- V3Mo2B (vanadium molybdenum boride) in P4132, #213: GGA-PBE net moment per formula unit 0.00 μB
- Co-Al compound Co3Al in P-3m1, #164: GGA-PBEsol net moment per formula unit 0.00 μB
- U5O4S5 in I4/mmm, #139: GGA-PBEsol net moment per formula unit 11.09 μB
- SrCo2Sn2O8 (strontium cobalt tin oxide) in P1, #1: PBE+U (remark: another spin order may be lower) net moment per formula unit 8.00 μB
- La-Cd-Al compound LaCd9Al2 in I41/amd, #141: r²SCAN net moment per formula unit 0.00 μB
- anatase titanium(IV) oxide: r²SCAN net moment per formula unit 0.00 μB
- CaMgNi4O8 (calcium magnesium nickel oxide) in I-4, #82: mBJ (remark: another spin order may be lower) net moment per formula unit 4.00 μB
- Mn-Fe compound MnFe3 in P4/mmm, #123: LDA (remark: other calculations of this phase find no net moment) net moment per formula unit 6.98 μB